With r²SCAN, we obtain for Ga1 Ge1 Ni1 Y6 [#71] a volume of the unit cell (36 atoms) of 929.5 Å³.
Calculations on C2 Sc5 Y1 [#12] with PET-OMAD-S (machine-learned potential) yield a volume of the unit cell (16 atoms) of 316.0 Å³.
With r²SCAN, we obtain for Er2Al3Ge4 [Cmce] a volume of the unit cell (36 atoms) of 679.7 Å³.
Calculations on Li1 O2 Sb1 [#156] with PBE+D3 yield a volume of the unit cell (Z = 1) of 60.78 Å³ and a volume per atom of 15.20 Å³.
With GGA-PBEsol, we obtain for F2 Na1 O2 [#12] a volume of the unit cell of 132.0 Å³ and a number of atoms in the cell of 10.
With HSE12, we obtain for inverse Heusler Mn2FeAl [F-43m] (remark: doubtful) a volume of the unit cell (16 atoms) of 249.6 Å³.
Calculations on Nd2 O5 Sr2 [#166] with r²SCAN yield a volume of the unit cell (hexagonal axes, 27 atoms) of 443.1 Å³ and a volume per atom of 16.41 Å³.
Calculations on C1 N1 Ta1 Ti1 [#160] with revTPSS yield a volume of the unit cell (hexagonal axes) of 124.6 Å³ and a number of formula units Z of 3.
Calculations on C3 Mo2 Ta4 [#156] with r2SCAN+rVV10 yield a volume of the unit cell of 119.3 Å³ and a number of formula units Z of 1.
Calculations on C1 N1 Nb2 [#166] with r²SCAN yield a volume of the unit cell (hexagonal axes, Z = 3) of 132.9 Å³.
Calculations on Ge1 O4 Si1 [#9] with MACE-MPA-0+D3(BJ) (machine-learned potential) yield a volume of the unit cell of 354.0 Å³ and a number of atoms in the cell of 24.
Calculations on Cd1 S3 Zn2 [#36] with r²SCAN yield a volume of the unit cell (Z = 4) of 511.9 Å³.
With MACE-MPA-0 (machine-learned potential), we obtain for Hg1 Na2 Te2 [#139] a volume of the unit cell (10 atoms) of 372.1 Å³.
With HSE, we obtain for W2CuNi [Pmm2] a volume of the unit cell of 53.57 Å³, a number of formula units Z of 1 and a volume per atom of 13.39 Å³.
With GGA-PBEsol, we obtain for PbCdSeTe [P2/m] a volume of the unit cell (8 atoms) of 222.3 Å³.
Calculations on Cd1 Hg3 Mg4 S2 Se6 [#8] with r²SCAN yield a volume of the unit cell of 861.7 Å³, a number of formula units Z of 2 and a volume per atom of 26.93 Å³.
With HSE, we obtain for Cu2 Ge1 Hg1 S3 Te1 [#8] a volume of the unit cell (Z = 2) of 354.8 Å³ and a volume per atom of 22.17 Å³.
With GGA-PBEsol, we obtain for Co3 Mo2 Ru1 [#166] a volume of the unit cell (hexagonal axes) of 223.0 Å³ and a number of atoms in the cell of 18.
With PET-OMAD-S (machine-learned potential), we obtain for Al1 C2 Nb4 Sn1 [#187] a volume of the unit cell of 119.7 Å³ and a number of formula units Z of 1.
With r2SCAN+rVV10, we obtain for Bi1 Br4 O4 Sb3 [#38] a volume of the unit cell of 484.3 Å³ and a number of formula units Z of 2.
With SG4, we obtain for LaAuZn2In [F222] a volume of the unit cell of 415.6 Å³, a number of atoms in the cell of 20 and a volume per atom of 20.78 Å³.
With LDA, we obtain for As2 O1 Se2 [#12] a volume of the unit cell (20 atoms) of 391.0 Å³.
With r²SCAN, we obtain for Li3 Se2 Te2 V1 [#35] a volume of the unit cell of 514.4 Å³, a number of formula units Z of 2 and a volume per atom of 32.15 Å³.
With r²SCAN, we obtain for Hf1 Si1 Ta1 [#69] a volume of the unit cell of 409.2 Å³ and a number of formula units Z of 8.